{"compound": "HoIr", "space_group": "Pm-3m", "method": "r²SCAN", "shear modulus [GPa]": 47}
{"compound": "TiPdZn", "space_group": "I4mm, tetragonal", "method": "r²SCAN", "shear modulus [GPa]": 39.8, "elastic modulus (E) [GPa]": 110, "ν": 0.38, "ρ_calc [g cm⁻³]": 8.15, "bulk modulus B [GPa]": 148, "AU": 17}
{"compound": "NiS2F2", "space_group": "P-1, triclinic", "method": "r2SCAN+rVV10", "shear modulus [GPa]": 22.5, "elastic modulus (E) [GPa]": 57.6, "ν": 0.28, "ρ_calc [g cm⁻³]": 3.64, "bulk modulus B [GPa]": 36.3, "AU": 4.8}
{"compound": "Y2NiRhBi2", "space_group": "P-4m2, tetragonal", "method": "r²SCAN", "shear modulus [GPa]": 42, "elastic modulus (E) [GPa]": 110}